{"formula": "Mn2B2C10O11Br2", "sg": "C2/c", "xc": "r2SCAN+rVV10", "computed VBM–CBM gap [eV]": 4.12}
{"formula": "C18H17F3N2", "sg": "P-1", "xc": "hybrid DFT (HSE06)", "computed VBM–CBM gap [eV]": 3.71}
{"formula": "RbTl2CuCl5", "sg": "I422", "xc": "r2SCAN+U+rVV10", "computed VBM–CBM gap [eV]": 0.35}
{"formula": "AgRuBrCl6", "sg": "P1", "xc": "hybrid DFT (HSE06)", "computed VBM–CBM gap [eV]": 1.24}